Computed values

formula & space group & theory & result \\
\hline
trigonal Ag2 In1 O4 Sc1 & P3̄m1, No. 164 & DFT (r2SCAN) & main component V_zz of the EFG tensor at Ag -19.4 ×10²¹ V/m²; Ag quadrupolar asymmetry parameter η_Q 0.00; main component V_zz of the EFG tensor at Sc 4.16 ×10²¹ V/m²; Sc quadrupolar asymmetry parameter η_Q 0.00; absolute value of eQV_zz/h at the scandium nucleus 22.1 MHz; highest NQR transition frequency for Sc 4.75 MHz \\
rhombohedral La1 Mo6 Te8 & R3̄, No. 148 & r²SCAN+rVV10 & main component V_zz of the EFG tensor at La -9.01 ×10²¹ V/m²; La quadrupolar asymmetry parameter η_Q 0.00; absolute value of eQV_zz/h at the lanthanum nucleus 44.9 MHz; highest NQR transition frequency for La 9.62 MHz; main component V_zz of the EFG tensor at Mo -3.66 ×10²¹ V/m²; Mo quadrupolar asymmetry parameter η_Q 0.39 \\
orthorhombic Co1 Te2 Y6 & Amm2, No. 38 & r²SCAN+rVV10 & main component V_zz of the EFG tensor at Co 5.03 ×10²¹ V/m²; Co quadrupolar asymmetry parameter η_Q 0.75; absolute value of eQV_zz/h at the cobalt nucleus 51.1 MHz; highest NQR transition frequency for Co 10.3 MHz; main component V_zz of the EFG tensor at Te -9.96 ×10²¹ V/m²; Te quadrupolar asymmetry parameter η_Q 0.25 \\
tetragonal Be1 Cs1 P1 & P4/nmm, No. 129 & r²SCAN+rVV10 & main component V_zz of the EFG tensor at Cs -1.05 ×10²¹ V/m²; Cs quadrupolar asymmetry parameter η_Q 0.00; absolute value of eQV_zz/h at the cesium nucleus 0.087 MHz; highest NQR transition frequency for Cs 0.019 MHz; main component V_zz of the EFG tensor at Be 0.01 ×10²¹ V/m²; main component V_zz of the EFG tensor at P -2.25 ×10²¹ V/m² \\
triclinic Mg2 Mn1 Mo1 O6 & P1, No. 1 & r²SCAN+U & main component V_zz of the EFG tensor at Mn 1.18 ×10²¹ V/m²; Mn quadrupolar asymmetry parameter η_Q 0.99; absolute value of eQV_zz/h at the manganese nucleus 9.45 MHz; highest NQR transition frequency for Mn 2.50 MHz; main component V_zz of the EFG tensor at Mo -2.38 ×10²¹ V/m²; Mo quadrupolar asymmetry parameter η_Q 0.85 \\
orthorhombic Fe1 Mg1 Zn1 & Imma, No. 74 & DFT (r2SCAN) & main component V_zz of the EFG tensor at Zn -7.68 ×10²¹ V/m²; Zn quadrupolar asymmetry parameter η_Q 0.28; absolute value of eQV_zz/h at the zinc nucleus 22.6 MHz; highest NQR transition frequency for Zn 6.69 MHz \\
Cs4GeO4 & P-1 & DFT (r2SCAN) & main component V_zz of the EFG tensor at Ge -1.43 ×10²¹ V/m²; Ge quadrupolar asymmetry parameter η_Q 0.35; absolute value of eQV_zz/h at the germanium nucleus 6.79 MHz; highest NQR transition frequency for Ge 1.12 MHz \\
monoclinic Hf1 N4 Nb1 Sc2 & P2/m, No. 10 & DFT (r2SCAN) & main component V_zz of the EFG tensor at Hf -2.76 ×10²¹ V/m²; Hf quadrupolar asymmetry parameter η_Q 1; absolute value of eQV_zz/h at the hafnium nucleus 225 MHz; highest NQR transition frequency for Hf 43.0 MHz; main component V_zz of the EFG tensor at Nb 1.50 ×10²¹ V/m²; Nb quadrupolar asymmetry parameter η_Q 0.85 \\
tetragonal Cu1 Gd2 O4 & I4/mmm, No. 139 & DFT (r2SCAN) & main component V_zz of the EFG tensor at Gd 3.94 ×10²¹ V/m²; Gd quadrupolar asymmetry parameter η_Q 0.00; absolute value of eQV_zz/h at the gadolinium nucleus 121 MHz; highest NQR transition frequency for Gd 60.6 MHz; main component V_zz of the EFG tensor at Cu -0.73 ×10²¹ V/m²; Cu quadrupolar asymmetry parameter η_Q 0.00 \\
monoclinic Cl9 Li2 Nb3 & C2/m, No. 12 & DFT (r2SCAN) & main component V_zz of the EFG tensor at Li 0.172 ×10²¹ V/m²; Li quadrupolar asymmetry parameter η_Q 0.81; absolute value of eQV_zz/h at the lithium nucleus 0.166 MHz; highest NQR transition frequency for Li 0.092 MHz \\
trigonal F6 Mg1 Pb1 Zn1 & P3̄1c, No. 163 & DFT (r2SCAN) & main component V_zz of the EFG tensor at Zn 1.05 ×10²¹ V/m²; Zn quadrupolar asymmetry parameter η_Q 0.00; absolute value of eQV_zz/h at the zinc nucleus 3.09 MHz; highest NQR transition frequency for Zn 0.928 MHz; main component V_zz of the EFG tensor at F -4.83 ×10²¹ V/m²; F quadrupolar asymmetry parameter η_Q 0.73 \\
Ta6ReTc & I4/mmm & DFT (r2SCAN) & main component V_zz of the EFG tensor at Re -10.2 ×10²¹ V/m²; Re quadrupolar asymmetry parameter η_Q 0.00; absolute value of eQV_zz/h at the rhenium nucleus 479 MHz; highest NQR transition frequency for Re 144 MHz; main component V_zz of the EFG tensor at Tc -3.48 ×10²¹ V/m²; Tc quadrupolar asymmetry parameter η_Q 0.00 \\
orthorhombic Ga1 N1 Sc3 & Cmcm, No. 63 & DFT (r2SCAN) & main component V_zz of the EFG tensor at Ga 10.4 ×10²¹ V/m²; Ga quadrupolar asymmetry parameter η_Q 0.34; absolute value of eQV_zz/h at the gallium nucleus 43.2 MHz; highest NQR transition frequency for Ga 22.0 MHz; main component V_zz of the EFG tensor at N -0.28 ×10²¹ V/m²; N quadrupolar asymmetry parameter η_Q 0.73 \\
tetragonal Ge1 Nb1 Sb1 & P4/nmm, No. 129 & DFT (r2SCAN) & main component V_zz of the EFG tensor at Nb -7.02 ×10²¹ V/m²; Nb quadrupolar asymmetry parameter η_Q 0.00; absolute value of eQV_zz/h at the niobium nucleus 54.4 MHz; highest NQR transition frequency for Nb 9.06 MHz; main component V_zz of the EFG tensor at Ge -13.7 ×10²¹ V/m²; Ge quadrupolar asymmetry parameter η_Q 0.00 \\
monoclinic C₆H₆ClN₅ & P2₁, No. 4 & r²SCAN+rVV10 & main component V_zz of the EFG tensor at Cl -3.70 ×10²¹ V/m²; Cl quadrupolar asymmetry parameter η_Q 0.50; absolute value of eQV_zz/h at the chlorine nucleus 7.31 MHz; highest NQR transition frequency for Cl 3.80 MHz \\
rhombohedral C2 N2 Ta1 Ti3 & R3̄m, No. 166 & DFT (r2SCAN) & main component V_zz of the EFG tensor at N -0.25 ×10²¹ V/m²; N quadrupolar asymmetry parameter η_Q 0.00; absolute value of eQV_zz/h at the nitrogen nucleus 0.125 MHz; highest NQR transition frequency for N 0.094 MHz \\